Computed values

## intermetallic NiRh₄Bi₅ [Cmcm]
r2SCAN+rVV10 results
cell volume (Z = 4): 783.2 Å³

## Cu₃S₂Se [R3m]
DFT (PBEsol) results
cell volume V (hexagonal axes): 318.6 Å³
number of atoms in the cell: 18
volume per atom: 17.70 Å³

## vanadium tungsten niobium oxide (VWNbO₆) [Cm]
PET-OMat-S (machine-learned potential) results
remark: doubtful: it relaxed to a cell whose proportions differ from the given one's by over 8%
cell volume: 227.8 Å³
number of formula units Z: 2

## AlTi₂C MAX phase [P6₃/mmc]
HSE06 hybrid DFT results
unit cell volume: 109.6 Å³
number of atoms in the cell: 8
volume per atom: 13.71 Å³

## PbGe₃SSe₃ [Pm]
rev-vdW-DF2 results
cell volume V: 192.8 Å³
number of atoms in the cell: 8

## AlB2-type MgB2 [P6/mmm]
PET-OMat-S (machine-learned potential) results
cell volume V: 28.85 Å³
number of atoms in the cell: 3
volume per atom: 9.618 Å³

## scandium tungsten oxide (Sc₂W₃O₁₂) [P622]
r2SCAN meta-GGA results
cell volume: 300.4 Å³
number of atoms in the cell: 17

## Pb₆Si₃C [R3m]
r2SCAN meta-GGA results
unit cell volume (hexagonal axes): 897.2 Å³
number of formula units Z: 3

## potassium tungsten oxide (KW₂O₆) [Cmmm]
r2SCAN meta-GGA results
unit cell volume: 260.1 Å³
number of atoms in the cell: 18

## molybdenum tin telluride (MoSn₂Te₆) [R3̄]
DFT-LDA results
unit cell volume (hexagonal axes, 27 atoms): 778.1 Å³

## intermetallic CoRuAl₂ [Fm3̄m]
r2SCAN meta-GGA results
unit cell volume (16 atoms): 198.2 Å³
volume per atom: 12.39 Å³

## Bi12In3TiO28 [P1]
r2SCAN meta-GGA results
unit cell volume: 640.6 Å³
number of atoms in the cell: 44

## intermetallic SrHg₂ [P6/mmm]
r2SCAN meta-GGA results
volume of the unit cell: 85.89 Å³
number of atoms in the cell: 3
volume per atom: 28.63 Å³

## intermetallic FeCo₂Pt₅ [Cmmm]
DFT (PBEsol) results
unit cell volume: 218.2 Å³
number of atoms in the cell: 16
volume per atom: 13.64 Å³

## CaAlGe2 [P-3m1]
r2SCAN meta-GGA results
volume of the unit cell (Z = 2): 176.3 Å³
volume per atom: 22.04 Å³

## Na4ICl3 [Pm-3m]
DFT (PBE) results
unit-cell volume: 210.8 Å³
number of formula units Z: 1
volume per atom: 26.34 Å³

## CrO₂Cl₂ [Fdd2]
DFT (PBE) results
conventional cell volume (40 atoms): 1253 Å³

## calcium arsenide (CaAs) [P6̄2m]
DFT (PBEsol) results
cell volume: 307.9 Å³
number of formula units Z: 6
volume per atom: 25.65 Å³

## scheelite-type CaSeO₄
r2SCAN+rVV10 results
volume of the conventional unit cell (Z = 4): 293.0 Å³

## PtWS₂Se₂ [C2/m]
rVV10 results
remark: doubtful: it relaxed to a cell whose proportions differ from the given one's by over 8%
unit cell volume: 251.0 Å³
number of formula units Z: 2
volume per atom: 20.92 Å³

## Cd₄S₃Te [P3m1]
PET-OMat-S (machine-learned potential) results
unit cell volume: 228.0 Å³
number of atoms in the cell: 8

## ZnAgCuSiSe₂Te₂ [C2]
HSEsol results
volume of the conventional unit cell: 395.5 Å³
number of formula units Z: 2

## Zn4TeSe3 [R-3m]
rVV10 results
cell volume V (hexagonal axes): 1205 Å³
number of formula units Z: 6
volume per atom: 25.11 Å³

## titanium tantalum niobium nitride (TiTaNb₄N₆) [P3m1]
DFT (PBE) results
conventional cell volume (Z = 1): 129.1 Å³

## intermetallic Mg₂Rh [C2/m]
DFT (PBEsol) results
volume of the conventional unit cell: 101.0 Å³
number of formula units Z: 2
volume per atom: 16.83 Å³

## scandium bismuth selenide (Sc₄Bi₃Se) [Cmmm]
r2SCAN meta-GGA results
unit cell volume: 408.3 Å³
number of formula units Z: 2

## rubidium tin telluride (Rb₂SnTe₄) [P2₁/m]
r2SCAN+rVV10 results
volume of the conventional unit cell: 579.0 Å³
number of atoms in the cell: 14

## rubidium silver copper oxide (Rb₃Ag₂Cu₂O₈) [P1̄]
r2SCAN meta-GGA results
volume of the conventional unit cell: 260.6 Å³
number of formula units Z: 1
volume per atom: 17.37 Å³

## In₄PAsSb₂ [Pm]
PBE+D3 results
cell volume V: 252.7 Å³
number of formula units Z: 1

## AuCu3-type Bi₃La
DFT (PBE) results
unit cell volume (Z = 1): 126.6 Å³

## WC-type ZrTe
SevenNet-l3i5 (machine-learned potential) results
volume of the conventional unit cell (2 atoms): 48.88 Å³
volume per atom: 24.44 Å³

## SrGeBr₆ [Fm3̄m]
DFT (PBEsol) results
volume of the conventional unit cell: 1304 Å³
number of atoms in the cell: 32
volume per atom: 40.75 Å³